According to r2SCAN+rVV10, AuGaS2 (R-3m, No. 166) has a crystal density of 6.92 g/cm^3 and a cohesive energy (E_coh) of 3.74 eV atom⁻¹.

At the r2SCAN+rVV10 level, RbSbSe2 (P-1, No. 2) shows a crystal density of 4.66 g/cm^3, a signed distance to the hull of all other phases (positive above) of -23 meV/atom and a cohesive energy (E_coh) of 3.08 eV atom⁻¹.

According to r²SCAN, LiCaBi (P6_3/mmc, No. 194) has a crystal density of 5.42 g/cm^3, a signed distance to the hull of all other phases (positive above) of 28 meV/atom and a cohesive energy (E_coh) of 2.92 eV atom⁻¹.

According to r2SCAN+rVV10, Sn2Mo3O8 (Cm) has a crystal density of 5.72 g/cm^3, a signed distance to the hull of all other phases (positive above) of 57 meV/atom and a cohesive energy (E_coh) of 5.56 eV atom⁻¹.